Formula; Space group; Theory; Result
Ti6W3NiPd2; Immm, orthorhombic; SevenNet-l3i5 (machine-learned potential); "unit cell volume 370.7 Å³; number of atoms in the cell 24"
SnSe2; I-42d; SevenNet-l3i5+D3(BJ) (machine-learned potential); "unit cell volume (12 atoms) 369.1 Å³; volume per atom 30.76 Å³"